formula & space group & system & method & remark & result \\
\hline
V$_{3}$Cr$_{2}$ & R$\bar{3}$m & - & SevenNet-l3i5 (machine-learned potential) & - & lowest optical phonon at the zone centre (negative if imaginary) 140.3 cm⁻¹ \\
InCu2Sn4 & R-3m & +2% biaxial strain in the (11-20) plane & PBEsol & - & lowest optical phonon at the zone centre (negative if imaginary) 51.70 cm⁻¹ \\
BeHg$_{2}$SSe$_{2}$ & Cmc2$_{1}$ & - & PET-MAD-S 1.6 (machine-learned potential) & - & lowest optical phonon at the zone centre (negative if imaginary) 28.08 cm⁻¹ \\
SrGa$_{4}$O$_{7}$ & C2/c & +1.6% [001] uniaxial strain & PBEsol & - & lowest optical phonon at the zone centre (negative if imaginary) 72.69 cm⁻¹ \\
Al$_{3}$BN$_{2}$P$_{2}$ & P$\bar{4}$m2 & - & HISS & - & lowest optical phonon at the zone centre (negative if imaginary) 195.8 cm⁻¹ \\
Bi12SnO20 & I23 & - & PBEsol & - & lowest optical phonon at the zone centre (negative if imaginary) 47.15 cm⁻¹; mean electronic relative permittivity 6.539; long-wavelength refractive index (mean over directions) 2.557; birefringence (extraordinary less ordinary index) 0.000 \\
GeSi$_{11}$ & P3m1 & - & PBEsol & - & lowest optical phonon at the zone centre (negative if imaginary) 58.69 cm⁻¹; mean lattice thermal conductivity at 300 K 56.38 W/(m K); lattice thermal conductivity across the c axis at 300 K 69.60 W/(m K); mean lattice thermal conductivity at 300 K with a single isotope of each element 60.72 W/(m K) \\
brownmillerite Sr$_{2}$In$_{2}$O$_{5}$ & - & +1% [001] uniaxial strain & PBEsol & - & lowest optical phonon at the zone centre (negative if imaginary) 69.88 cm⁻¹ \\
SrCdSi & P6$_{3}$/mmc & at the lattice parameters of SrZnSi & PET-OMat-S (machine-learned potential) & - & lowest optical phonon at the zone centre (negative if imaginary) 75.28 cm⁻¹ \\
TaNb3Se2 & P4mm & +3% biaxial strain in the (001) plane, other dimensions held & rVV10 & - & lowest optical phonon at the zone centre (negative if imaginary) 45.99 cm⁻¹ \\
MgZr$_{2}$Ge & P4/mmm & - & HSE06 & - & lowest optical phonon at the zone centre (negative if imaginary) 135.0 cm⁻¹ \\
CrB-type yttrium monosilicide & Cmcm & - & vdW-DF3-opt2 & - & lowest optical phonon at the zone centre (negative if imaginary) 146.6 cm⁻¹ \\
LiZrSe2 & P-3m1 & +0.75% uniaxial strain along [0001] & HSEsol & - & lowest optical phonon at the zone centre (negative if imaginary) 148.8 cm⁻¹ \\
Ge$_{2}$BiSbSe$_{5}$ & Cm & +1% [100] uniaxial strain, lateral dimensions fixed & SevenNet-0 (machine-learned potential) & - & lowest optical phonon at the zone centre (negative if imaginary) -81.97 cm⁻¹ \\
Sc$_{5}$Co$_{4}$Ni & P4/mmm & - & PBEsol & - & lowest optical phonon at the zone centre (negative if imaginary) 65.49 cm⁻¹ \\
Pb$_{2}$CdSnTe$_{4}$ & R3m & -1% [0001] uniaxial strain & r²SCAN & - & lowest optical phonon at the zone centre (negative if imaginary) 30.83 cm⁻¹ \\
ZrPt$_{3}$S$_{3}$Se$_{5}$ & Pm & - & PET-OMAD-S+D3(BJ) (machine-learned potential) & doubtful: it relaxed to a cell whose proportions differ from the given one's by over 8% & lowest optical phonon at the zone centre (negative if imaginary) 35.66 cm⁻¹ \\
germanium(IV) sulfide & P3$_{1}$21 & (0001) in-plane biaxial strain of +1.5% & HSE06 & - & lowest optical phonon at the zone centre (negative if imaginary) 43.60 cm⁻¹ \\
ordered Sn$_{0.2}$Si$_{0.4}$Ge$_{0.4}$ & Cm & under 1.5 GPa & PBEsol & - & lowest optical phonon at the zone centre (negative if imaginary) 50.29 cm⁻¹ \\
CoPdNi$_{4}$ & P3m1 & +1.2% [11$\bar{2}$0] uniaxial strain & r²SCAN & - & lowest optical phonon at the zone centre (negative if imaginary) 62.42 cm⁻¹ \\
TiPt2Se4Te2 & P-3m1 & +1% uniaxial strain along [11-20] & rVV10 & - & lowest optical phonon at the zone centre (negative if imaginary) 25.37 cm⁻¹ \\
KNaAsH & P3m1 & - & PET-OMat-S (machine-learned potential) & - & lowest optical phonon at the zone centre (negative if imaginary) 55.41 cm⁻¹ \\
Ba$_{3}$Zn$_{2}$O$_{5}$ & Immm & - & CHGNet 0.3.0 (machine-learned potential) & - & lowest optical phonon at the zone centre (negative if imaginary) -122.0 cm⁻¹ \\
Sr2CaAl3 & P4/mmm & - & PBEsol & - & lowest optical phonon at the zone centre (negative if imaginary) 83.83 cm⁻¹ \\
ordered Ga$_{0.5}$Al$_{0.5}$N & R3m & - & HSE06 & - & lowest optical phonon at the zone centre (negative if imaginary) 118.7 cm⁻¹ \\
AgCo$_{4}$Ni$_{3}$ & C2/m & - & SevenNet-l3i5 (machine-learned potential) & - & lowest optical phonon at the zone centre (negative if imaginary) 69.43 cm⁻¹ \\
NbPt & Amm2 & +1% [001] uniaxial strain & r²SCAN & - & lowest optical phonon at the zone centre (negative if imaginary) 76.11 cm⁻¹ \\
ordered ZnS$_{0.2}$Te$_{0.8}$ & R3m & - & r²SCAN & - & lowest optical phonon at the zone centre (negative if imaginary) 32.00 cm⁻¹; mean lattice thermal conductivity at 300 K 5.905 W/(m K); lattice thermal conductivity across the c axis at 300 K 6.121 W/(m K); mean lattice thermal conductivity at 300 K with a single isotope of each element 6.015 W/(m K) \\
LaYAgZn & F$\bar{4}$3m & - & PBEsol & - & lowest optical phonon at the zone centre (negative if imaginary) 76.89 cm⁻¹; electron-phonon coupling constant λ 0.664; electrons' mean free path at 300 K 2.657 nm \\
ordered Cd$_{0.25}$Zn$_{0.75}$Te$_{0.25}$Se$_{0.75}$ & Pm & - & HISS & - & lowest optical phonon at the zone centre (negative if imaginary) 49.73 cm⁻¹ \\
MgCu$_{2}$SiS$_{3}$Se & Cm & - & PBEsol & - & lowest optical phonon at the zone centre (negative if imaginary) 68.89 cm⁻¹; mean electronic relative permittivity 7.321; long-wavelength refractive index (mean over directions) 2.706 \\
CuCNTe & P6$_{3}$mc & - & PET-OMat-S (machine-learned potential) & - & lowest optical phonon at the zone centre (negative if imaginary) 20.97 cm⁻¹; mean lattice thermal conductivity at 300 K 4.083 W/(m K); lattice thermal conductivity across the c axis at 300 K 3.405 W/(m K); lattice thermal conductivity along the c axis at 300 K 5.438 W/(m K); mean lattice thermal conductivity at 300 K with a single isotope of each element 4.117 W/(m K) \\